Task: estimate the r2SCAN result for YZrGa3 [Cmcm].
Answer: reflection dip wavelength λ_dip 420 nm and minimum reflectance of the dip 41 %

Task: estimate the r2SCAN result for MnCo8 [I4/mmm].
Answer: reflection dip wavelength λ_dip 460 nm and minimum reflectance of the dip 56 %

Task: estimate the r2SCAN result for WRh5 [Cmmm].
Answer: reflection dip wavelength λ_dip 390 nm and minimum reflectance of the dip 70 %

Q: What does r2SCAN give for Sr5Pt2Au [I4/mcm]?
A: The reflection dip wavelength λ_dip is 560 nm and the minimum reflectance of the dip is 51 %.

Q: What does r2SCAN give for DyPdIn [P-62m]?
A: The reflection dip wavelength λ_dip is 400 nm and the minimum reflectance of the dip is 43 %.

Task: estimate the r2SCAN result for Ti2CSe [R3m].
Answer: reflection dip wavelength λ_dip 520 nm and minimum reflectance of the dip 39 %

Q: What does r2SCAN+rVV10 give for Ba2InBi2 [P4/mbm]?
A: The reflection dip wavelength λ_dip is 600 nm and the minimum reflectance of the dip is 40 %.